Within r2SCAN+SOC, PaOBr3 (space group C2/m) is found to have an intrinsic σ/τ along the most conductive axis at 900 K of 0.00029 ×10¹⁸ per Ω m s, an intrinsic conductivity per relaxation time σ/τ at 900 K along the second most conductive axis of 4.7e-05 ×10¹⁸ per Ω m s and an undoped σ/τ along the least conducting axis at 900 K of 2.7e-05 ×10¹⁸ per Ω m s. Ir2Nb3V3 (space group Pmm2) was studied in r²SCAN, where its hyperbolic spectral bandwidth Δ(ħω) equals 0.00 eV and its average interband ε₂ between 800 and 2500 nm equals 64. Within GGA-PBEsol, C14 HfAl2 (space group P63/mmc) is found to have a heat of formation of -0.45 eV/atom. GeSbSe glass (atomic ratio Ge:Sb:Se = 26:35:39) was studied in r2SCAN+rVV10 (remark: a learned potential made the glass; its conductivities tend to be high), where its 300 K min. thermal conductivity (Cahill-Pohl) equals 0.32 W/m-K, its high-temperature minimum thermal conductivity (Cahill model) equals 0.32 W/m-K, its longitudinal acoustic velocity equals 2.63 km/s and its transverse sound speed c_T equals 1.44 km/s.